Simulation summary

LaLiOS (P4/nmm) | MACE-MPA-0 (machine-learned potential) | unit-cell volume (Z = 2) 140.9 Å³
GaAlNSb (P-6m2) | PBE | volume of the conventional unit cell (Z = 1) 85.71 Å³
cubic potassium bismuthide (Fm-3m) | r2SCAN | conventional cell volume (Z = 4) 637.8 Å³ | volume per atom 39.86 Å³
Heusler Ni2NbAl | OFR2 | conventional cell volume 208.8 Å³ | number of atoms in the cell 16
hexagonal close-packed zirconium | r2SCAN | unit cell volume 47.00 Å³ | number of atoms in the cell 2
ZnO (zinc(II) oxide) (P42/mnm) | MACE-MPA-0 (machine-learned potential) | cell volume V (Z = 4) 104.3 Å³ | volume per atom 13.04 Å³
Zr8AgAuIn2 (C2/m) | HSE06 | unit-cell volume 523.2 Å³ | number of atoms in the cell 24 | volume per atom 21.80 Å³
NiSn2 (I4/mcm) | HSE12s | cell volume 222.8 Å³ | number of atoms in the cell 12 | volume per atom 18.56 Å³
ScMo2B4 (Immm) | r2SCAN | unit cell volume 139.8 Å³ | number of formula units Z 2
Zr(SO4)2 (P-3m1) | r²SCAN+D4 | unit cell volume 144.0 Å³ | number of atoms in the cell 11
Sr2CaWO6 (Pmmn) | r2SCAN | cell volume 285.0 Å³ | number of atoms in the cell 20
Li3VSe4 (I-42m) | r²SCAN+rVV10 | cell volume (Z = 2) 375.2 Å³